formula & space group & method & volume [Å³/atom] \\
\hline
Dion–Jacobson CsNdTa$_{2}$O$_{7}$ & P4/mmm, no. 123 & r²SCAN & 15.6 \\
hexagonal Rh$_{3}$PbGe$_{2}$ & P6/mmm, no. 191 & r²SCAN & 17.6 \\
hexagonal SrMgGa$_{4}$ & P6/mmm, no. 191 & r²SCAN & 21.3 \\
monoclinic CsNb$_{2}$PS$_{10}$ & Pc, no. 7 & r2SCAN+rVV10 & 24.3 \\
orthorhombic Cs$_{5}$Am$_{2}$S$_{4}$ICl$_{8}$ & Immm, no. 71 & r2SCAN+rVV10 & 33.5 \\
hexagonal NiCu & P-6m2, no. 187 & PBEsol & 10.8 \\
monoclinic AgGaTe$_{3}$ & C2/c, no. 15 & r2SCAN+rVV10 & 28.5 \\
hexagonal Sc$_{5}$Ge$_{3}$ & P6$_{3}$/mcm, no. 193 & MS2 & 19.9 \\